Task: estimate the r²SCAN+rVV10 result for monolayer TiS3 on TiSe2.
Answer: unrelaxed work of separation 0.288 J/m², spacing 3.35 Å, work function of the contact 5.52 eV and change of vacuum level on adding the sheet -0.0823 eV

Q: What does GGA-PBEsol give for Ti3CrC4 in P63/mmc?
A: The density is 5.40 g/cm³, the energy above competing phases is 7 meV/atom and the states at Fermi level is 0.07 per eV per atom.

Task: estimate the r²SCAN result for La4Ru2Au in Cc.
Answer: states at Fermi level with spin-orbit coupling 0.61 per eV per atom

Task: estimate the r²SCAN result for a disordered solid solution of Mg1.238Pd0.762Si in Fm-3m (remark: The cell didn't keep the structure that is given, since its atoms moved up to 1.2 Å from their sites, so its values are those of a distorted form).
Answer: formation energy -0.28 eV/atom

Task: estimate the PBE0 result for a nearest-neighbor Ba_Hf–F_O pair in baddeleyite-type HfO2 (remark: the host may rearrange around Ba_Hf–F_O(+1)).
Answer: transition level above valence band (+1/-1) 1.76 eV

Q: What does Boltzmann equation in the hybrid HSE06 give for Ag2O3 in Fdd2 (temperature: 300)?
A: The mean lattice thermal conductivity at 300 K by the Boltzmann equation in HSE06 is 30.24 W/(m K), the lattice thermal conductivity in its worst direction at 300 K by the Boltzmann equation in HSE06 is 16.53 W/(m K), the ratio of the best direction's lattice thermal conductivity to the worst's at 300 K by the Boltzmann equation in HSE06 is 2.58, the mean width of the phonons, as a share of their frequency, at 300 K by the Boltzmann equation in HSE06 is 0.47 % and the share of the lattice thermal conductivity that is tunnelling between modes at 300 K by the Boltzmann equation in HSE06 is 1.47 %.

Q: What does r²SCAN+U shifted to the HSE06 gap give for Nb2MoO6 in C2/m?
A: The computed onset above band gap is 0.11 eV, the onset of direct absorption at 10 per μm is 0.92 eV, the direct absorption at 589 nm is 14 per μm and the efficiency of an ideal solar cell 0.5 μm thick by direct absorption is 20.7 %.

Q: What does r²SCAN give for Hf3ZnN in Cmcm (remark: metallic, and in good metals electrons carry most of the heat)?
A: The electronic thermal conductivity by Wiedemann Franz at 300 K (PBEsol) is 15 W/(m K), the bulk over shear modulus is 1.56, the longitudinal sound speed is 4.90 km/s, the transverse sound speed is 2.88 km/s, the mean sound speed is 3.19 km/s, the Debye temperature is 374 K and the minimum lattice thermal conductivity is 0.92 W/(m K).

Q: What does SevenNet-0 (machine-learned potential) give for SrNiHgGa2 in P4/mmm?
A: The elastic constant C11 is 95.29 GPa, the elastic constant C12 is 31.80 GPa, the elastic constant C13 is 22.26 GPa, the elastic constant C33 is 72.74 GPa and the elastic constant C44 is -0.43 GPa.

Task: estimate the HSE06 result for Ta2NiAl3 in R-3m.
Answer: formation energy -0.53 eV/atom

Q: What does r²SCAN+rVV10 give for Zr3Bi2Sb in Cmcm?
A: The computed band gap is 0.00 eV.

Task: estimate the r²SCAN, quasi-harmonic to first order result for antiperovskite Ce3AlN.
Answer: mean linear thermal expansion at 300 K by r2SCAN 8.97 10⁻⁶/K, mean linear thermal expansion from 300 to 1000 K by r2SCAN 9.0 10⁻⁶/K, mean Grüneisen parameter at 300 K by r2SCAN 0.97 and thermal pressure coefficient at 300 K by r2SCAN 1.62 MPa/K

Q: What does r²SCAN shifted to the HSE06 gap give for Sr2C3 in Fdd2?
A: The computed onset above band gap is 0.56 eV, the onset of direct absorption at 10 per μm is 2.46 eV, the direct absorption at 589 nm is 0.00 per μm and the efficiency of an ideal solar cell 0.5 μm thick by direct absorption is 12.1 %.

Task: estimate the r²SCAN+rVV10 result for BaTiAs2 in Cmcm (remark: elastically unstable).
Answer: density 5.34 g/cm³

Task: estimate the GGA-PBEsol result for Sc3CuIn3Si2 in P-62m (remark: without LO-TO splitting).
Answer: highest zone-center phonon frequency 292 cm-1

Task: estimate the AM05 result for the point defect Mn_i^0 in CsLiMnTe2 in I-4m2 (supercell of 45 atoms) (remark: not the ground state).
Answer: net spin moment of the cell 48 μB and largest spin moment on one atom 4.575 μB

Task: estimate the GGA-PBEsol result for Ca2HgGe in Fm-3m (remark: without LO-TO splitting).
Answer: highest zone-center phonon frequency 185 cm-1

Q: What does r²SCAN give for Ca3Cu4Sn4 in C2/m?
A: The states at Fermi level with spin-orbit coupling is 0.45 per eV per atom.

Task: estimate the r²SCAN result for TiVMo2O6 in R3 (+1% [0001] uniaxial strain) (remark: doubtful).
Answer: spin polarisation near the Fermi level -32.07 %, largest spin moment on one atom 1.638 μB and energy relative to the unstrained cell 0.563 meV/atom

Q: What does GGA-PBEsol give for Ag3PS4 in Pmn21 (-3.6% [010] uniaxial strain)?
A: The mean electron effective mass is 0.20 m_e.

Q: What does r²SCAN give for CoRhPt in I4mm?
A: The interband ε2 (3 eV) is 12 and the interband ε2 (5 eV) is 5.1.

Task: estimate the r²SCAN result for La6FeCoC8 in P-1.
Answer: volume 17.0 Å³/atom

Q: What does r²SCAN give for RbCuGaSb2O8 in P42/m?
A: The largest atomic moment is 0.70 μB, the magnetisation is 0.00 T and the lead of parallel spins over the best other order is -2 meV per magnetic atom.

Task: estimate the r²SCAN result for Zr3SiO8 in I-42m.
Answer: mean longitudinal polar phonon 75 meV

Task: estimate the AMSET without the carriers' screening of phonons (r²SCAN's bands fitted to HSE06's, with spin-orbit coupling) result for PdSeS in P212121.
Answer: mobility of electrons at 600 K by AMSET 187 cm²/(V s), Seebeck coefficient with 10¹⁹ electrons per cm³ at 600 K by AMSET -412 μV/K, mobility of electrons at 600 K by AMSET along the second-best axis 181 cm²/(V s), rate at which polar phonons scatter electrons in the pure crystal at 600 K 13.7 per ps, share of polar phonons in the pure crystal's scattering of electrons at 600 K 77 % and conductivity with 10¹⁹ electrons per cm³ at 600 K by AMSET 152 S/cm

Q: What does r²SCAN+rVV10 give for Cs4NdAc3S8 in R-3m (remark: 4f levels left out)?
A: The energy above hull is 8 meV/atom, the density is 4.97 g/cm³ and the formation energy with spin-orbit coupling is -2.157 eV/atom.

Task: estimate the r²SCAN result for HoCo3B2 in P6/mmm.
Answer: electrons per atom (filled shells, Ho 5d) 2.3, band centre from the Fermi level (filled shells, Ho 5d) -2.91 eV, electrons per atom (filled shells, Co 3d) 7.8, band centre from the Fermi level (filled shells, Co 3d) -2.16 eV, electrons per atom (filled shells, B 2p) 2.6 and band centre from the Fermi level (filled shells, B 2p) -3.95 eV

Q: What does r²SCAN+rVV10 give for the (11-20) surface plane of CoAuIn3 in P3m1 (thickness t = 9.0 Å)?
A: The density of states within about 0.2 eV of the Fermi level is 0.513 states/eV per atom.

Q: What does r²SCAN give for the point defect V_Sn^0 (5-fold site) in Sr3Pd4Sn7 in P-1 (28-atom cell, μi = μi(pure element))?
A: The formation energy is 1.31 eV.

Q: What does r²SCAN give for Ni2GaAs in P21/c?
A: The mean Bader basin volume (Ni) is 11.9 Å³, the mean Bader basin volume (Ga) is 13.6 Å³ and the mean Bader basin volume (As) is 16.1 Å³.

Task: estimate the r²SCAN+rVV10 result for Nb3S4 in P-3m1.
Answer: exfoliation energy 25.0 meV/Å², exfoliation energy 34 meV/atom, layer states at Fermi level 0.27 per eV per atom, layer work function 5.85 eV and layer thickness between outermost nuclei 9.76 Å

Task: estimate the r²SCAN+rVV10 result for EuAuSb in P63/mmc.
Answer: interband ε2 (3 eV) 11 and interband ε2 (5 eV) 8.1